Simulation summary

Ca2Pt4ZnGa3 [P-4m2, No. 115]; r2SCAN meta-GGA; calcium 3d density of states at the Fermi energy per eV per calcium atom 0.31; platinum 5d density of states at the Fermi energy per eV per platinum atom 0.18; zinc 3d density of states at the Fermi energy per eV per zinc atom 0.009; gallium 4s density of states at the Fermi energy per eV per gallium atom 0.071; gallium 4p density of states at the Fermi energy per eV per gallium atom 0.42
Ba2PtSn2 [C2/m, No. 12]; r2SCAN meta-GGA; barium 5d density of states at the Fermi energy per eV per barium atom 0.47; platinum 5d density of states at the Fermi energy per eV per platinum atom 0.28; tin 5s density of states at the Fermi energy per eV per tin atom 0.022; tin 5p density of states at the Fermi energy per eV per tin atom 0.53
TiPtAl [P63/mmc, No. 194]; r2SCAN meta-GGA; titanium 3d density of states at the Fermi energy per eV per titanium atom 0.89; platinum 5d density of states at the Fermi energy per eV per platinum atom 0.19; aluminum 3p density of states at the Fermi energy per eV per aluminum atom 0.23
Ta2NiAl [P4mm]; r2SCAN meta-GGA; tantalum 5d density of states at the Fermi energy per eV per tantalum atom 0.68; nickel 3d density of states at the Fermi energy per eV per nickel atom 0.48; aluminum 3p density of states at the Fermi energy per eV per aluminum atom 0.14